Compound, Functional, Remark, E_bind [meV Å⁻²], Interlayer distance d [Å], Interlayer dipole step [eV]
monolayer ZrNCl stacked on monolayer GeS, r2SCAN+rVV10, -, 13.8, 3.31, -0.112
monolayer W0.25Mo0.75Te2 stacked on monolayer WTe2, r2SCAN+rVV10, -, 17.2, 3.90, 0.0451
monolayer HfSeS stacked on monolayer W0.5Mo0.5Se2, r2SCAN+rVV10, -, 15.54, 3.415, 0.048
monolayer BiTeBr stacked on monolayer SnSe2, r2SCAN+rVV10, -, 10.56, 3.477, -0.008
SnSb2Te4 on SnSe2, r2SCAN+rVV10, "unreliable, as it has next to no gap", 14.04, 3.508, -0.189
monolayer PtS2 stacked on monolayer MoS2, r2SCAN+rVV10, -, 16.15, 3.395, 0.012
monolayer PbI2 stacked on monolayer In2Se3-up, r2SCAN+rVV10, -, 10.05, 3.594, -0.103
phosphorene on HfS2, r2SCAN+rVV10, -, 16.4, 3.41, -0.0827
Mo0.25W0.75Te2 on PtSeTe, r2SCAN+rVV10, -, 15.7, 3.89, -0.0797
monolayer TiNBr stacked on monolayer GeS, r2SCAN+rVV10, "unreliable, as it has next to no gap", 13.5, 3.36, 0.279
InSe on ZnPS3, r2SCAN+rVV10, -, 12.4, 3.52, 0.0379
monolayer InSe stacked on monolayer WTeSe, r2SCAN+rVV10, -, 14.46, 3.478, 0.039
monolayer phosphorene stacked on monolayer PtTe2, r2SCAN+rVV10, -, 19.3, 3.51, 0.125
PtS2 on ZrS3, r2SCAN+rVV10, -, 16.1, 3.34, 0.0868
monolayer ZrSe2 stacked on monolayer WSeS, r2SCAN+rVV10, -, 15.60, 3.425, 0.047
monolayer WS2 stacked on monolayer Sb2Te3, r2SCAN+rVV10, -, 15.8, 3.52, 0.0424
monolayer MoSSe stacked on monolayer MoS2, r2SCAN+rVV10, -, 17.8, 3.49, -0.0632
monolayer Cu2WS4 stacked on monolayer HfSe3, r2SCAN+rVV10, -, 13.31, 3.369, 0.038
monolayer MoTeS stacked on monolayer HfSe2, r2SCAN+rVV10, -, 15.61, 3.372, 0.036
monolayer InOBr stacked on monolayer PtSe2, r2SCAN+rVV10, -, 11.3, 3.44, -0.0157